First-principles data

- rhombohedral MgHf<sub>2</sub>ZrIr<sub>4</sub> (space group R-3m): r²SCAN volume-specific absorption cross-section σ<sub>abs</sub>/V of a small sphere in H₂O (400–700 nm) 14 μm²/μm³, volume-specific absorption cross-section σ<sub>abs</sub>/V of a small sphere in H₂O (700–1350 nm) 7.3 μm²/μm³
- tetragonal LaAg<sub>2</sub>Au<sub>2</sub> (space group I4/mmm): r²SCAN volume-specific absorption cross-section σ<sub>abs</sub>/V of a small sphere in H₂O (400–700 nm) 31 μm²/μm³, volume-specific absorption cross-section σ<sub>abs</sub>/V of a small sphere in H₂O (700–1350 nm) 5.9 μm²/μm³
- La2Pt3Zn4Ga (space group P-4m2): r²SCAN volume-specific absorption cross-section σ<sub>abs</sub>/V of a small sphere in H₂O (400–700 nm) 20 μm²/μm³, volume-specific absorption cross-section σ<sub>abs</sub>/V of a small sphere in H₂O (700–1350 nm) 4.9 μm²/μm³
- Hf3TaNi12 (space group P4/mmm): r²SCAN volume-specific absorption cross-section σ<sub>abs</sub>/V of a small sphere in H₂O (400–700 nm) 7.6 μm²/μm³, volume-specific absorption cross-section σ<sub>abs</sub>/V of a small sphere in H₂O (700–1350 nm) 1.7 μm²/μm³
- Sr2ZnSbO6 (space group R-3): r²SCAN volume-specific absorption cross-section σ<sub>abs</sub>/V of a small sphere in H₂O (400–700 nm) 4.4 μm²/μm³, volume-specific absorption cross-section σ<sub>abs</sub>/V of a small sphere in H₂O (700–1350 nm) 24 μm²/μm³
- Sc3PtSi3 (space group C2/m): r²SCAN volume-specific absorption cross-section σ<sub>abs</sub>/V of a small sphere in H₂O (400–700 nm) 14 μm²/μm³, volume-specific absorption cross-section σ<sub>abs</sub>/V of a small sphere in H₂O (700–1350 nm) 7.0 μm²/μm³
- ZrNiP (space group P63/mmc): r²SCAN volume-specific absorption cross-section σ<sub>abs</sub>/V of a small sphere in H₂O (400–700 nm) 13 μm²/μm³, volume-specific absorption cross-section σ<sub>abs</sub>/V of a small sphere in H₂O (700–1350 nm) 7.0 μm²/μm³
- triclinic Pd<sub>2</sub>RhSe<sub>4</sub> (space group P-1): r²SCAN volume-specific absorption cross-section σ<sub>abs</sub>/V of a small sphere in H₂O (400–700 nm) 17 μm²/μm³, volume-specific absorption cross-section σ<sub>abs</sub>/V of a small sphere in H₂O (700–1350 nm) 5.3 μm²/μm³
- monoclinic K<sub>2</sub>TlTeS (space group P2<sub>1</sub>/m): r2SCAN+rVV10 volume-specific absorption cross-section σ<sub>abs</sub>/V of a small sphere in H₂O (400–700 nm) 9.0 μm²/μm³, volume-specific absorption cross-section σ<sub>abs</sub>/V of a small sphere in H₂O (700–1350 nm) 12 μm²/μm³
- HgZnO2 (space group I-42d): r²SCAN volume-specific absorption cross-section σ<sub>abs</sub>/V of a small sphere in H₂O (400–700 nm) 10 μm²/μm³, volume-specific absorption cross-section σ<sub>abs</sub>/V of a small sphere in H₂O (700–1350 nm) 6.4 μm²/μm³
- Cr2IrC (space group R3m): r²SCAN volume-specific absorption cross-section σ<sub>abs</sub>/V of a small sphere in H₂O (400–700 nm) 8.6 μm²/μm³, volume-specific absorption cross-section σ<sub>abs</sub>/V of a small sphere in H₂O (700–1350 nm) 3.0 μm²/μm³
- monoclinic La<sub>7</sub>Rh<sub>5</sub> (space group C2/m): r²SCAN volume-specific absorption cross-section σ<sub>abs</sub>/V of a small sphere in H₂O (400–700 nm) 14 μm²/μm³, volume-specific absorption cross-section σ<sub>abs</sub>/V of a small sphere in H₂O (700–1350 nm) 5.6 μm²/μm³
- tetragonal UMn<sub>4</sub>Al<sub>8</sub> (space group I4/mmm): r²SCAN volume-specific absorption cross-section σ<sub>abs</sub>/V of a small sphere in H₂O (400–700 nm) 15 μm²/μm³, volume-specific absorption cross-section σ<sub>abs</sub>/V of a small sphere in H₂O (700–1350 nm) 5.2 μm²/μm³
- tetragonal Mg<sub>4</sub>Ag<sub>3</sub>In (space group P4/mmm): r²SCAN volume-specific absorption cross-section σ<sub>abs</sub>/V of a small sphere in H₂O (400–700 nm) 8.7 μm²/μm³, volume-specific absorption cross-section σ<sub>abs</sub>/V of a small sphere in H₂O (700–1350 nm) 2.7 μm²/μm³
- hexagonal ZrZn<sub>3</sub> (space group P6<sub>3</sub>/mmc): r²SCAN volume-specific absorption cross-section σ<sub>abs</sub>/V of a small sphere in H₂O (400–700 nm) 16 μm²/μm³, volume-specific absorption cross-section σ<sub>abs</sub>/V of a small sphere in H₂O (700–1350 nm) 5.3 μm²/μm³
- orthorhombic Sc<sub>3</sub>Cu<sub>2</sub>Ga<sub>9</sub> (space group Immm): r²SCAN volume-specific absorption cross-section σ<sub>abs</sub>/V of a small sphere in H₂O (400–700 nm) 11 μm²/μm³, volume-specific absorption cross-section σ<sub>abs</sub>/V of a small sphere in H₂O (700–1350 nm) 4.0 μm²/μm³